First-principles data

ordered Ga₀.₅Al₀.₅As (Pmc2₁)
functional: PBE
unit-cell volume (8 atoms): 190.7 Å³